DFT results

According to r2SCAN+rVV10, EuSr2Se3 in P-3m1 has a unit cell volume (Z = 1) of 178.3 Å³.
At the r2SCAN+SOC level, TaMoC2 in R3m shows a unit cell volume (hexagonal axes) of 159.9 Å³ and a number of atoms in the cell of 12.
At the DFT-LDA level, PdAgP in F-43m shows a unit cell volume of 190.7 Å³ and a number of atoms in the cell of 12.
According to DFT (r2SCAN), PaGe in P63/mmc has a unit cell volume of 204.2 Å³, a number of formula units Z of 4 and a volume per atom of 25.52 Å³.
At the vdW-DF2 level, CuMg2 in Fm-3m shows a unit cell volume of 257.9 Å³, a number of atoms in the cell of 12 and a volume per atom of 21.49 Å³.
According to r2SCAN+rVV10, Cd2Li2BrCl5 in P1 has a unit cell volume of 219.2 Å³ and a number of formula units Z of 1.
At the hybrid DFT (HSE06) level, Au5Mn in Cmmm shows a unit cell volume (12 atoms) of 208.7 Å³.
At the DFT (r2SCAN) level, PtSrP in I41md shows a unit cell volume of 257.0 Å³ and a number of atoms in the cell of 12.
According to DFT (r2SCAN), WCu3O6 in Pa-3 has a unit cell volume (Z = 8) of 934.4 Å³.
At the DFT (PBE) level, RuZrSr2O6 in P4/mmm shows a unit cell volume of 135.5 Å³ and a number of atoms in the cell of 10.
At the DFT (r2SCAN) level, InCu2BaSe2S2 in Fmm2 shows a unit cell volume of 763.8 Å³ and a number of formula units Z of 4.
According to DFT (PBE), Co6TaAl in P4/mmm (remark: doubtful) has a unit cell volume of 94.51 Å³ and a number of atoms in the cell of 8.
At the HSEsol level, defect stannite In2CdTe4 shows a unit cell volume of 481.9 Å³ and a number of atoms in the cell of 14.
At the MACE-MPA-0 (machine-learned potential) level, ordered SnS0.5Te0.5 in Pm shows a unit cell volume (4 atoms) of 123.8 Å³ and a volume per atom of 30.94 Å³.
According to DFT (r2SCAN), GaAl2BN4 in P42/mmc has a unit cell volume of 180.0 Å³ and a number of atoms in the cell of 16.
According to r2SCAN+D3(BJ), As2SO2 in C2 has a unit cell volume (Z = 2) of 191.4 Å³.